Cu₂RhNi (#99) / r²SCAN / resistivity times mean free path along worst axis: 12.5 ×10⁻¹⁶ Ω m² / spin polarisation of current: 57 %
YCuAs2 (I4/mmm) / r²SCAN / resistivity times mean free path along worst axis: 249 ×10⁻¹⁶ Ω m²
LaWMoSi2C (Pmmm) / r²SCAN / resistivity times mean free path along worst axis: 21.6 ×10⁻¹⁶ Ω m²
CuRhSr₂ (#160) / r2SCAN+rVV10 / resistivity times mean free path along worst axis: 41.6 ×10⁻¹⁶ Ω m²
PdRuYGe₂ (#119) / r²SCAN / resistivity times mean free path along worst axis: 21.1 ×10⁻¹⁶ Ω m²
Ru₄Mn₂BaO₁₁ (#15) / r2SCAN+U / resistivity times mean free path along worst axis: 85.6 ×10⁻¹⁶ Ω m² / spin polarisation of current: 100 %
GaRuMg (#107) / r²SCAN / resistivity times mean free path along worst axis: 16.0 ×10⁻¹⁶ Ω m²
Bi₂AuMg₆ (#189) / r²SCAN / resistivity times mean free path along worst axis: 66.5 ×10⁻¹⁶ Ω m²